| Crystal | Symmetry | Theory | Conventional cell volume (8 atoms) [Å³] | Volume per atom [Å³] |
|---|---|---|---|---|
| alpha-Sn | Fd-3m | PBEsol | 279.7 | 34.96 |